First-principles data

formula & symmetry & functional & result \\
\hline
CaNi$_{5}$Sn & #62 & r2SCAN meta-GGA & volume of the unit cell 393.4 Å³; number of atoms in the cell 28; volume per atom 14.05 Å³ \\
La2Ti2O7 & P21 & r2SCAN meta-GGA & cell volume (Z = 4) 560.1 Å³ \\